Computed values

[r²SCAN+rVV10] YPTeSe3 (space group P-1): ⟨q_Bader⟩(Y) = 1.93 e, ⟨q_Bader⟩(P) = 0.31 e, ⟨q_Bader⟩(Te) = -0.39 e, ⟨q_Bader⟩(Se) = -0.62 e